First-principles data

crystal	space group	theory	result
Ac2Pa2O7	Fd-3m	r2SCAN meta-GGA	cell volume 1455 Å³; number of atoms in the cell 88
rhombohedral Mg2Ge2N3Cl3	R3, rhombohedral	DFT (PBEsol)	cell volume (hexagonal axes, Z = 3) 453.9 Å³
AgHgCl4	P21/c	r2SCAN+rVV10	cell volume (Z = 2) 299.5 Å³
MnS	Fm-3m	PET-OMat-S (machine-learned potential)	cell volume (8 atoms) 123.0 Å³
rhombohedral Ti2Nb2Ru	R-3m, rhombohedral	PET-OMat-S (machine-learned potential)	cell volume (hexagonal axes) 250.2 Å³; number of atoms in the cell 15
AgAl	Pm-3m	DFT-LDA	cell volume (2 atoms) 31.45 Å³
orthorhombic SrCaZnN2	Cmcm, orthorhombic	DFT (PBEsol)	cell volume (20 atoms) 344.9 Å³
tetragonal TiCoIrAl	P4_222, tetragonal	DFT (PBEsol)	cell volume (Z = 4) 211.2 Å³
Sr2YF7	I4	r2SCAN meta-GGA	cell volume (Z = 10) 1390 Å³
orthorhombic Zr2CoNi	Amm2, orthorhombic	r2SCAN meta-GGA	cell volume (8 atoms) 131.1 Å³; volume per atom 16.39 Å³
tetragonal Sc5Cu4Zn	P4/mmm, tetragonal	r2SCAN meta-GGA	cell volume 172.6 Å³; number of atoms in the cell 10
Ti4NbMo3Fe4	P2/m	r2SCAN meta-GGA	cell volume 175.1 Å³; number of formula units Z 1
rhombohedral HgZnS2	R3m, rhombohedral	SevenNet-0 (machine-learned potential)	cell volume (hexagonal axes) 281.7 Å³; number of formula units Z 3; volume per atom 23.48 Å³
tetragonal SrRh4P3	P4/mmm, tetragonal	DFT (PBEsol)	cell volume 129.3 Å³; number of formula units Z 1
α-PbO2-type germanium(IV) oxide	-	rigid-ion Morse (force field)	cell volume 112.2 Å³; number of atoms in the cell 12
Nb2WVC4	Cm	PET-OMat-S (machine-learned potential)	cell volume 173.5 Å³; number of atoms in the cell 16
tetragonal Zn2SSe	P-4m2, tetragonal	r2SCAN meta-GGA	cell volume (4 atoms) 84.31 Å³
triclinic Al2TeSBr2	P-1, triclinic	r2SCAN+D3(BJ)	cell volume (12 atoms) 357.3 Å³
rhombohedral TaAlCo3Ni	R3m, rhombohedral	PET-OMat-S (machine-learned potential)	cell volume (hexagonal axes) 220.0 Å³; number of formula units Z 3
B1 lead monotelluride	-	r2SCAN meta-GGA	cell volume 279.2 Å³; number of atoms in the cell 8
tetragonal CaSc4Pd5	P4/mmm, tetragonal	PET-MAD-S 1.6 (machine-learned potential)	cell volume 186.8 Å³; number of formula units Z 1
cubic ZrRuFeSn	P-43m, cubic	PET-OMat-S (machine-learned potential)	cell volume (16 atoms) 258.0 Å³
TaC	P-62m	r2SCAN+D3(BJ)	cell volume (Z = 3) 71.97 Å³
MgGa2GeN4	I-42m	HSE06 hybrid DFT	cell volume (Z = 2) 184.1 Å³